First-principles data

Q: What does r2SCAN give for Cu3MnRu4O12 (Im-3)?
A: The volume of the unit cell (Z = 2) is 403.6 Å³ and the volume per atom is 10.09 Å³.

Task: estimate the LDA result for Ba2CoAuN (P4/mmm).
Answer: conventional cell volume (Z = 1) 107.3 Å³

Task: estimate the PET-OMat-S (machine-learned potential) result for InBAs2 (#115).
Answer: volume of the unit cell 83.55 Å³ and number of atoms in the cell 4

Task: estimate the HSE06 result for ordered Ba3.5Sr0.5PbTe5 (#38).
Answer: unit cell volume 1654 Å³ and number of atoms in the cell 40

Q: What does PBEsol give for Ti3Ir2Cu (#164)?
A: The unit cell volume (Z = 1) is 86.42 Å³.

Task: estimate the PBEsol result for Ag2ZnPbSe4 (#82).
Answer: unit cell volume 421.7 Å³ and number of atoms in the cell 16

Q: What does vdW-DF-cx give for TaNbO5 (#11)?
A: The unit cell volume is 195.2 Å³ and the number of formula units Z is 2.

Q: What does LDA give for Na3As (#194)?
A: The volume of the conventional unit cell (Z = 2) is 187.2 Å³.

Q: What does r2SCAN give for Zr6FeNi (#38)?
A: The unit-cell volume is 321.3 Å³, the number of formula units Z is 2 and the volume per atom is 20.08 Å³.

Q: What does HSE06 give for Ag3VO4 (#62)?
A: The unit cell volume (Z = 4) is 505.6 Å³.

Task: estimate the r2SCAN result for Mg3Ag12In (#123).
Answer: conventional cell volume 283.2 Å³ and number of formula units Z 1

Q: What does r2SCAN+rVV10 give for Sc3TiN4 (#166)?
A: The unit cell volume (hexagonal axes) is 257.8 Å³ and the number of atoms in the cell is 24.